Calculated properties

At the the study of a defect (r2SCAN, against HSE06's band edges) level, the point defect O$_{\mathrm{i}}$ in Cd$_{4}$Se$_{3}$S (space group Pmn2$_{1}$) shows a ΔH$_{f}$ of the defect at E$_{F}$ = E$_{VBM}$ + E$_{g}$/2 in its most favorable growth limit of 1.96 eV and an interstitial E$_{f}$ at E$_{F}$ = E$_{g}$/2 (elemental chemical potential) of 0.06 eV. According to r2SCAN+rVV10, Sc$_{7}$CI$_{12}$ (space group R3) has an E$_{hull}$ of 0.0 meV per atom, a cohesive energy of 4.04 eV/atom and a volumetric mass density of 4.96 g/cm^3. At the r2SCAN+rVV10 with HSE06 band edges level, Ir(001) on Hf-ended SrHfO3(010) (orthorhombic perovskite structure) shows an n-SBH of 3.08 eV. At the DFT-r2SCAN level, BaGa$_{4}$O$_{7}$ (space group P6$_{3}$/m) shows a band gap pressure coefficient of 49.4 meV/GPa, a calculated volumetric deformation potential of the energy gap of -7.41 eV, a calculated V(∂E$_{g}$^dir/∂V) of -7.69 eV and an inverse volume compressibility of 150 GPa. According to r2SCAN+U, the (010) surface of CuMnO2 (space group Cmcm) (on: cation) has an energy change upon CO adsorption on a metal or metalloid ion of -0.30 eV, an energy change upon H$_{2}$O adsorption on a metal or metalloid ion of -0.47 eV and an E$_{ads}$(CO) − E$_{ads}$(H$_{2}$O) on a metal or metalloid ion of 0.18 eV. At the DFT-r2SCAN level, LaBiO$_{3}$ (space group Pnma) (remark: without LO-TO splitting) shows a top zone-centre optical mode of 543 cm⁻¹. According to r2SCAN+U, ZnCoTeO$_{6}$ (space group P$\bar{3}$1c) has an ab-plane effective electron mass of 4.6 m_0 and an electron mass parallel to the c-axis of 33 m_0. At the r2SCAN+rVV10 level, Ba$_{2}$ScInS$_{5}$ (space group Cmc2$_{1}$) (at 600 K) shows a median heat-carrier MFP of 15 nm, a median group velocity of heat-carrying phonons of 2.2 km s⁻¹ and a thermal-conductivity-weighted median phonon lifetime of 5.7 ps. At the DFT-r2SCAN level, Zr2C (space group P-3m1) shows a minimum optical phonon frequency ω$_{min}$ at the Γ point (imaginary modes negative) of 173.1 cm⁻¹. At the r2SCAN+SOC level, α-Na$_{2}$PtO$_{3}$ (space group C2/c) shows a S (undoped, 900 K) of -262 μV/K. At the r2SCAN and r2SCAN+rVV10 level, WSe$_{2}$ (space group P6$_{3}$mc) shows a static dielectric constant κ of 11.7. Experimentally, WSe2 (P63/mmc) has a static permittivity of 9 (along c). According to DFT-r2SCAN, the Sc$_{2}$FeGe$_{2}$(100) surface (space group C2/m) (top layer Ge, then Sc and Ge) has a tensile surface stress τ averaged over in-plane directions of 0.6 N/m. According to r2SCAN+rVV10, C$_{26}$H$_{20}$N$_{6}$ (space group P$\bar{1}$) has an electron effective mass of 6.60 m_0. At the r2SCAN+U level, Ca$_{2}$Co$_{3}$O$_{8}$ (space group P6$_{3}$mc) shows an electric field gradient V$_{zz}$ at Co of -10.7 ×10²¹ V/m², a Co quadrupolar asymmetry parameter η$_{Q}$ of 0.05, an abs(C$_{Q}$) for Co of 109 MHz and a highest-frequency Co NQR line of 23.3 MHz. According to DFT-r2SCAN, Mg8NiRh2 (space group C2/m) has a worst-axis ρ$_{0λ}$ of 18.3 ×10⁻¹⁶ Ω m². At the r2SCAN+rVV10 level, C$_{6}$H$_{9}$N$_{2}$O$_{5}$P (space group Cc) shows a minimum hydrogen–oxygen bond distance d$_{min}$ of 1.01 Å, a minimum hydrogen–nitrogen bond distance d$_{min}$ of 1.02 Å, a minimum carbon–hydrogen bond distance d$_{min}$ of 1.08 Å, a minimum carbon–oxygen bond distance d$_{min}$ of 1.24 Å, a shortest C–C distance of 1.38 Å and a minimum phosphorus–oxygen bond distance d$_{min}$ of 1.51 Å. At the vdW-DF-C09 level, SrCu$_{2}$O$_{2}$ (space group I4$_{1}$/amd) shows a calculated VBM–CBM gap of 1.74 eV. When it is measured, the band gap is 3.3 eV (tetragonal, direct). At the DFT-r2SCAN level, Y$_{2}$RuPt$_{3}$Ge$_{4}$ (space group P$\bar{4}$m2) shows a Fermi-level density of states g(E$_{F}$) in the presence of SOC of 0.34 per eV per atom. According to DFT-r2SCAN, Y$_{3}$AsO$_{6}$ (space group R$\bar{3}$) has an elastic stiffness constant C$_{33}$ of 193.3 GPa, an elastic stiffness constant C$_{44}$ of 56.04 GPa, a ν (Hill average) of 0.324, a speed of sound (longitudinal, polycrystalline) of 6.695 km s⁻¹, a polycrystalline transverse sound velocity of 3.418 km s⁻¹ and a Θ$_{D}$ (elastic) of 469.4 K. At the HSEsol level, RhPt$_{2}$Zn (space group Cmmm) (-1.5% biaxial strain in the (001) plane) shows a volume of 13.7 Å³/atom. At the DFT-r2SCAN level, L12 Mn$_{3}$Rh shows a 450 nm reflectance of 57 %, a 550 nm reflectance of 60 %, a 633 nm reflectance of 58 % and a 650 nm reflectance of 59 %. According to r2SCAN+rVV10, KNbOBr2Cl2 (space group C2) has an electric field gradient V$_{zz}$ at K of -0.39 ×10²¹ V/m², a K quadrupolar asymmetry parameter η$_{Q}$ of 0.95, an abs(C$_{Q}$) for K of 0.568 MHz, a highest-frequency K NQR line of 0.324 MHz, an electric field gradient V$_{zz}$ at Nb of -13.2 ×10²¹ V/m² and a Nb quadrupolar asymmetry parameter η$_{Q}$ of 0.17. According to DFT-r2SCAN, Pt$_{6}$Cu$_{5}$Sn (space group Cmmm) has a free-carrier plasma energy without interband screening of 6.12 eV, a minimum Drude plasma frequency over polarization directions of 5.86 eV, a LSPR quality factor −ε′/ε″ (λ = 633 nm) of 0.25, a solar energy absorption of an opaque layer of 35 %, a daylight transmittance of a 10 nm film of 25 % and a width of the hyperbolic region of 0.00 eV. According to DFT-r2SCAN, PbSi$_{6}$ (space group P$\bar{3}$m1) has a volumetric mass density of 4.06 g/cm^3 and an E$_{compound}$ − E$_{competing}$ phases of 26 meV per atom. According to r2SCAN+rVV10, Ti$_{2}$O$_{3}$(01$\bar{1}$2) (R$\bar{3}$c) grown on WO$_{3}$(001) (P4/nmm) has a shortest interfacial contact distance of 1.94 Å and an interfacial dipole of -2.99 eV. At the r2SCAN+rVV10 level, GaSe$_{2}$ (space group P$\bar{1}$) (remark: without LO-TO splitting) shows a top zone-centre optical mode of 316 cm⁻¹. At the r2SCAN+rVV10 level, C$_{17}$H$_{17}$N$_{3}$O$_{4}$ (space group P1) shows an electron occupation of the 2p subshell per nitrogen atom of 3.5 and a band center ε_2p − E$_{VBM}$ of occupied N states of -6.25 eV. At the HSE06+SOC level, mobile holes (h⁺) in RhB (space group P6$_{3}$/mmc) shows a maximum PF/τ at 300 K of 0.0058 ×10¹⁰ W/(m K² s). According to DFT-r2SCAN, TiTaMnCo (space group P4mm) has an electron occupation of the 3d subshell per titanium atom of 2.9, a Ti 3d-band center vs. E$_{F}$ (occupied states) of -2.10 eV, an electron occupation of the 5d subshell per tantalum atom of 4.1, a Ta 5d-band center vs. E$_{F}$ (occupied states) of -2.92 eV, an electron occupation of the 3d subshell per manganese atom of 6.0 and a Mn 3d-band center vs. E$_{F}$ (occupied states) of -1.78 eV. According to DD-RSH-CAM, the point defect O$_{\mathrm{F}}$ in orthorhombic YF$_{3}$ (space group Pnma) (site 4c at 0.48 0.25 0.91) has a zero-phonon energy for hole capture at a centre of charge -1 of 7.01 eV, a d$_{FC}$ (hole capture, initial charge state -1) of 2.25 eV, an average phonon energy for hole capture in charge state -1 of 43 meV, a lower limit on the Huang–Rhys factor for hole capture by a center of charge -1 of 52.5, a classical barrier height E$_{b}$ for nonradiative h⁺ capture at q = -1 of 2.51 eV and a luminescence band maximum for radiative capture of a hole by the defect with charge -1 of 4.75 eV. At the HISS level, CuHg$_{2}$InTe$_{4}$ (space group Cm) shows a calculated lowest direct band-gap energy E$_{dir}$ of 0.772 eV and a directionally averaged hole effective mass (harmonic mean) of 0.175 m_0. According to PET-OMat-S (machine-learned potential), Fe$_{8}$Co$_{3}$Pt$_{2}$Ni$_{3}$ (space group Amm2) has a G$_{VRH}$ of 62.68 GPa, a VRH Young's modulus of 167.2 GPa, a ν (Hill average) of 0.334, a speed of sound (longitudinal, polycrystalline) of 4.944 km s⁻¹, a polycrystalline transverse sound velocity of 2.471 km s⁻¹ and a Θ$_{D}$ (elastic) of 360.2 K.